Within MACE-MPA-0 (machine-learned potential), AlGa₂N₆Sc₃ in P3m1 is found to have a cell volume V of 154.7 Å³ and a number of atoms in the cell of 12.
Within PET-OMat-S (machine-learned potential), O₃W in P4/nmm is found to have a unit-cell volume (8 atoms) of 114.8 Å³.
AlScO3 in P3m1 was studied in MACE-MPA-0+D3(BJ) (machine-learned potential), where its cell volume equals 56.09 Å³ and its number of formula units Z equals 1.
CdGePt in F4̄3m was studied in r²SCAN, where its cell volume V equals 237.6 Å³ and its number of atoms in the cell equals 12.
Within rSCAN, AlMgY₂ in P4/mmm is found to have a cell volume V of 101.1 Å³ and a number of formula units Z of 1.
CGeSi₂ in P3m1 was studied in CHGNet 0.3.0 (machine-learned potential) (remark: doubtful: it relaxed to a cell whose proportions differ from the given one's by over 8%), where its cell volume V equals 232.3 Å³ and its number of formula units Z equals 4.
AlGaIn₂S₆ in R3 was studied in PBEsol, where its cell volume (hexagonal axes, 30 atoms) equals 586.7 Å³ and its volume per atom equals 19.56 Å³.
SSe₃Sr₄ in P4/mmm was studied in r²SCAN+D3(BJ), where its unit cell volume equals 236.3 Å³ and its number of formula units Z equals 1.
Within PET-OMat-S (machine-learned potential), Ga₂Ge₂Sr in P3̄m1 is found to have a unit cell volume (5 atoms) of 120.9 Å³ and a volume per atom of 24.18 Å³.
Within PBEsol, AuLaMgP₂ in P3m1 is found to have a unit cell volume (Z = 1) of 105.2 Å³ and a volume per atom of 21.05 Å³.
MgO in Fm3̄m was studied in r²SCAN, at 300 K with vibrations, where its unit-cell volume (8 atoms) equals 75.52 Å³ and its volume per atom equals 9.440 Å³.
Within r²SCAN+rVV10, Rb2Ag2SiTe4 in Ccce is found to have a cell volume of 1173 Å³ and a number of atoms in the cell of 36.